DFT-r2SCAN run on titanium tantalum nitride Ti7TaN8 (Fm-3m, #225) finished: rms displacement along one axis at 298 K (Ti) = 0.060 Å, rms displacement along one axis at 298 K (Ta) = 0.052 Å, rms displacement along one axis at 298 K (N) = 0.057 Å
DFT-r2SCAN run on Sr-Ru-Al compound SrRuAl11 (C2/m, #12) finished: energy of formation = -0.24 eV per atom
rev-vdW-DF2 run on thallium fluoride TlF (Pbcm, #57), two-dimensional crystal, 1 layer finished: cleavage energy = 0.23 J/m²
MS-PBEl run on Fe-Au compound Fe8Au (Immm, #71), no spin (remark: doubtful: it includes the strain energy of another functional's geometry) finished: energy relative to the ferromagnetic start = 487.7 meV per Fe atom
r²SCAN with HSE06 band edges run on CaGe(BO3)2 (R-3, #148), F substituting for O finished: emission width at 300 K (hole capture at charge -1) = 0.88 eV
DFT-HSE06 run on Ga3AlP3As (Amm2, #38) finished: volume = 21.0 Å³ per atom
DFT-r2SCAN run on Fe-Au compound FeAu2 (C2/m, #12) finished: field gradient Vzz (Fe) = 4.08 ×10²¹ V/m², field gradient's asymmetry (Fe) = 0.01
r²SCAN+rVV10 run on single-layer h-BN on a ZrN(100) electrode finished: unrelaxed work of separation = 0.520 J/m², spacing = 3.113 Å, work function of the contact = 2.146 eV, change of vacuum level on adding the sheet = -0.298 eV